First-principles data

P-3m1 SrMg2Bi2(0001) on F-43m GaAs(111)B by r2SCAN+rVV10 with HSE06 band edges => conduction-band offset (SrMg2Bi2 minus GaAs) -0.604 eV